Within RS-DDH, C23H12F3NO6S4 [P-1] (at 2 GPa) is found to have a theoretical VBM–CBM gap of 2.21 eV. Within r2SCAN with HSE06 band edges, the V_Se defect in Ga2GeSe [I-42d, no. 122] (remark: further charges may be stable) is found to have a (2+/0) level relative to the valence band maximum of 0.41 eV, a (2+/0) level's depth below the conduction band minimum of 0.79 eV, a (0/2-) level relative to the valence band maximum of 0.97 eV and a (0/2-) level's depth below the conduction band minimum of 0.23 eV. Ga4Rh5Hf [P4/mmm, no. 123] was studied in r2SCAN meta-GGA, where its 5d-projected local density of states at the Fermi level per eV per hafnium atom equals 0.60, its 4d-projected local density of states at the Fermi level per eV per rhodium atom equals 0.30, its 4s-projected local density of states at the Fermi level per eV per gallium atom equals 0.043 and its 4p-projected local density of states at the Fermi level per eV per gallium atom equals 0.10. Within r2SCAN meta-GGA, RbKTcF6 [P-31c] is found to have a hole effective mass in the ab plane of 40 m₀ and a hole eff. mass (c direction) of 18 m₀. ordered Sn0.25Ge0.25Si0.5 [I-42d, no. 122] (at T = 300 K) was studied in r2SCAN meta-GGA, where its third-order force as a percentage of the second-order force for classical thermal displacements equals 15, its four-phonon scattering as a percentage of all scattering of heat-carrying phonons equals 10 and its percentage contribution of tunneling to thermal conductivity equals 0.00. Within r2SCAN+rVV10, MgAg(110) grown on ε-GaSe(0001) (remark: this method failed a lab check: work of separation) is found to have a work of separation of 0.365 J m-2. Within r2SCAN+rVV10, AsSe2 [C2, no. 5] is found to have a ρ of 4.86 g/cm³, an energy relative to competing phases of 15 meV/atom and a cohesive energy Ec of 2.91 eV/atom. Ni4CuAl3 [P4/mmm] was studied in PET-OMat-S (machine-learned potential), where its formation enthalpy equals -0.52 eV/atom. SrCuMnGe2 [I-4m2] was studied in DFT-LDA, where its formation enthalpy equals -0.31 eV/atom. Within HSE06+D3, orthorhombic SiS2 [Ibam] is found to have a net magnetization of 0.00 μB/atom. Rb2MgCdF6 [Fm-3m] (+2.25% biaxial strain in the (001) plane, other dimensions held) was studied in r2SCAN meta-GGA, where its static dielectric constant ε0 equals 7.9. Within r2SCAN meta-GGA, Au6MgGe [I4/mmm, no. 139] is found to have a 5d-projected local density of states at the Fermi level per eV per gold atom of 0.083, a 4s-projected local density of states at the Fermi level per eV per germanium atom of 0.056 and a 4p-projected local density of states at the Fermi level per eV per germanium atom of 0.47. Within r2SCAN meta-GGA, SrLi2P2O7 [R32, no. 155] is found to have a convex hull distance ΔE_hull of 61 meV/atom, a cohesive energy Ec of 5.34 eV/atom and a ρ of 2.68 g/cm³. chalcopyrite magnesium germanium phosphide was studied in r2SCAN meta-GGA, where its bulk elastic modulus equals 71 GPa. BiSbS3 [Pnma, no. 62] was studied in r2SCAN+rVV10, where its bulk elastic modulus equals 34 GPa. Eu on Cd's site in AgCd2GaS4 [Pmn21] was studied in r2SCAN with HSE06 band edges, where its zero-phonon energy for electron capture at a centre of charge +1 equals 1.36 eV, its lattice relaxation energy for electron capture by the +1 charge state equals 0.14 eV, its Eem (radiative e⁻ capture, initial charge +1) equals 1.23 eV and its full width at half maximum of the emission band at 300 K for electron capture at charge +1 equals 0.20 eV. The Zr_La defect in t-lanthanum vanadate (optimal growth conditions for forming the defect) was studied in r2SCAN with HSE06 band edges (remark: further charges may be stable), where its formation energy at the VBM for charge state +1 equals -2.37 eV and its formation energy at the VBM for charge state 0 equals 1.34 eV. Within r2SCAN+U, BaCuCO3F2 [P6_3/m, no. 176] is found to have a convex hull distance ΔE_hull of 0.0 meV/atom and a ρ of 5.01 g/cm³. Within vdW-DF3-opt2, Ti2ON [P-62m, no. 189] (1:1 superlattice) is found to have a density of states within about 0.4 eV of the Fermi energy of 0.556 states/eV per atom. the BaZr0.5Ti0.5O3–Ba0.5Pb0.5HfO3 heterointerface, coherently strained to (001)-oriented PrScO3 was studied in a dielectric-dependent hybrid with spin–orbit coupling, where its hole barrier from BaZr0.5Ti0.5O3 into Ba0.5Pb0.5HfO3 equals -0.578 eV, its theoretical band gap Eg of BaZr0.5Ti0.5O3 equals 4.104 eV and its theoretical band gap Eg of Ba0.5Pb0.5HfO3 equals 3.961 eV. SrPd2AuGe [P4/nmm] was studied in r2SCAN meta-GGA, where its plasma energy equals 4.10 eV, its root-mean-square Fermi velocity equals 5.90 ×10⁵ m/s, its figure of merit ρ0λ equals 18.4 ×10⁻¹⁶ Ω m², its minimum plasma frequency equals 3.72 eV, its ħω_p (max) equals 4.77 eV and its ρλ product along the best axis equals 13.2 ×10⁻¹⁶ Ω m². InTi3N [Cmcm, no. 63] was studied in r2SCAN meta-GGA, where its formation enthalpy equals -1.00 eV/atom. Mg2LaSr [P4/mmm, no. 123] was studied in r2SCAN meta-GGA, where its interband ε2 at 3 eV equals 8.5 and its interband ε2 at 5 eV equals 3.1. Sn3In2Mg4 [P-1, no. 2] was studied in r2SCAN meta-GGA, where its 5s-projected local density of states at the Fermi level per eV per indium atom equals 0.12, its 5p-projected local density of states at the Fermi level per eV per indium atom equals 0.39, its 5s-projected local density of states at the Fermi level per eV per tin atom equals 0.072 and its 5p-projected local density of states at the Fermi level per eV per tin atom equals 0.47.